First-principles data

When orthorhombic Y$_3$Rh$_2$Ge$_3$ in Cmcm is calculated with r2SCAN, the bulk resistivity times mean free path along the axis where the product is largest is 41.5 ×10⁻¹⁶ Ω m². When conduction-band electrons in tetragonal Ba$_3$SrTi$_4$O$_{12}$ in I4mm is calculated with r2SCAN with spin–orbit coupling, the (S²σ/τ)_max at T = 300 K is 10 ×10¹⁰ W/(m K² s), the (S²σ/τ)_max at T = 600 K is 24 ×10¹⁰ W/(m K² s) and the (S²σ/τ)_max at T = 900 K is 38 ×10¹⁰ W/(m K² s). We ran SG4 on monoclinic Li$_2$ZnBrCl$_3$ in Cm (remark: doubtful) and found that its m$_h$* (harmonic average over directions) is 2.002 m_e. We ran r2SCAN+rVV10 on rhombohedral K$_3$Tb$_3$PaS$_8$ in R$\bar{3}$m and found that its shortest Pa–S distance is 2.74 Å, its shortest Tb–S distance is 2.76 Å and its shortest K–S distance is 3.19 Å. We ran r2SCAN+U+rVV10 shifted to the HSE06 gap on CsKFe2Cl8 in C2/m and found that its static index of refraction (electronic only) is 1.69, its high-frequency dielectric constant ε$_∞$ is 2.86, its index of refraction n for 589 nm light is 1.74, its static electronic birefringence is 0.032, its Δn at 589 nm is 0.038 and its reciprocal dispersive power is 17. When kieserite (MgSO$_4$·H$_2$O) is calculated with r2SCAN, the hole effective mass m$_h$* at 4° to the [10$\bar{1}$] axis is 4.4 m_e, the hole effective mass along the b axis is 6.8 m_e and the hole effective mass m$_h$* at 2° to the [101] axis is 13 m_e. We ran HSE06 on orthorhombic MnSnN$_2$ in Pna2$_1$ and found that its maximum local magnetic moment is 4.04 μ_B, its μ_0M_s is 0.00 T and its energy advantage of parallel spin alignment over the best alternative arrangement is -111 meV per magnetic atom. When orthorhombic SnP$_2$O$_6$ in Pbca is calculated with G0W0 with spin-orbit coupling, the calculated band gap is 6.40 eV. When orthorhombic KP$_4$N$_7$ in Pnma is calculated with r2SCAN, the E above hull is 0.0 meV atom⁻¹, the cohesive energy is 4.64 eV/atom and the D$_{calc}$ is 3.07 g cm⁻³. When GaSnO2Cl in P21/m is calculated with HSE06, the calculated band gap is 3.99 eV. When interstitial Pr in PrOBr in P4/nmm is calculated with DD-RSH-CAM (remark: 4f levels left out), the trap level E$_t$ − E$_v$ (3+/2+) is 2.82 eV, the trap depth E$_c$ − E$_t$ (3+/2+) is 3.60 eV, the trap level E$_t$ − E$_v$ (2+/+) is 3.94 eV, the trap depth E$_c$ − E$_t$ (2+/+) is 2.48 eV, the trap level E$_t$ − E$_v$ (+/0) is 4.52 eV and the trap depth E$_c$ − E$_t$ (+/0) is 1.90 eV. When a monoclinic BeCdHgTe$_3$(010) slab in Cm (film thickness 4.3 Å) is calculated with HISS+SOC, the calculated minimum direct band gap is 2.886 eV. When triclinic CuC$_3$N$_3$H$_4$Br in P$\bar{1}$ is calculated with r2SCAN+rVV10 shifted to the HSE06 gap, the energy at which direct absorption first reaches 1 per micrometre is 3.97 eV, the calculated absorption onset energy minus bandgap is 0.09 eV, the energy at which direct absorption first reaches 10 per micrometre is 4.33 eV, the direct-transition absorption coefficient α(589 nm) is 0.00 per μm and the maximum theoretical PV efficiency for a 0.5-micrometer-thick absorber (direct absorption only) is 0.0 %. We ran r2SCAN+rVV10 on La11Ni4Zn9 in Cmmm and found that its ΔH$_f$ is -0.32 eV/atom. We ran r2SCAN on monoclinic K$_5$Hf$_2$F$_{13}$ in C2/m and found that its root-mean-square displacement of K along one axis at 0 K is 0.060 Å, its root-mean-square displacement of Hf along one axis at 0 K is 0.033 Å and its root-mean-square displacement of F along one axis at 0 K is 0.068 Å. We ran r2SCAN+rVV10 on 2H-WS$_2$ in P6$_3$/mmc (300 K) and found that its ω at 50% κ$_{ph}$ accumulation (100 nm grains) is 110 1/cm and its ω at 90% κ$_{ph}$ accumulation (100 nm grains) is 155 1/cm. When conduction-band electrons in monoclinic BaSnGeO$_5$ in C2/c is calculated with HSE06 with spin–orbit coupling, the thermopower S with 1e+18 carriers/cm³ at 900 K is -501 μV/K, the thermopower S with 1e+19 carriers/cm³ at 900 K is -305 μV/K and the thermopower S with 1e+20 carriers/cm³ at 900 K is -130 μV/K. When electrons in Zn2VN3 in Cmc21 is calculated with r2SCAN with spin–orbit coupling, the thermopower S with 1e+18 carriers/cm³ at 900 K is -625 μV/K, the thermopower S with 1e+19 carriers/cm³ at 900 K is -428 μV/K, the thermopower S with 1e+20 carriers/cm³ at 900 K is -238 μV/K and the thermopower S with 1e+21 carriers/cm³ at 900 K is -97 μV/K. When monoclinic WMoGeSi$_3$ in Cm is calculated with HSE06, the ΔH$_f$ is -0.35 eV/atom. When cubic SrThAs$_2$ in Fd$\bar{3}$m is calculated with r2SCAN, the ε$_∞$ (r2SCAN) is 11.39. We ran r2SCAN on Mg4TiNb3N8 in R-3m and found that its interband ε$_2$ at 3 eV is 8.8 and its interband ε$_2$ at 5 eV is 4.8. We ran PBEsol+DMFT at 600 K with a fixed double counting on hexagonal CoPd$_3$ in P$\bar{6}$m2 (double counting: fixed, bands: pbesol, kelvin: 600) and found that its relative DMFT spectral weight of the magnetic ions at the poorer gap edge (taken as 0 for no gap or a gap set by a wide band) is 0.00 % and its mean long-time local moment on cobalt in dynamical mean-field theory is 1.87 μ_B. We ran r2SCAN on Sc6InSn in P4/mmm and found that its tin 5s occupation number per atom is 1.4, its occupied Sn 5s band center relative to the Fermi level is -7.93 eV, its tin 5p occupation number per atom is 3.5 and its occupied Sn 5p band center relative to the Fermi level is -2.63 eV. When Pm-3m ZrIr3(110) on Fm-3m Co2MnSi(110) is calculated with r2SCAN+rVV10, the work of separation is 5.02 J/m2, the d$_{min}$ (film–substrate) is 2.44 Å and the V$_{CPD}$ is -0.0409 eV.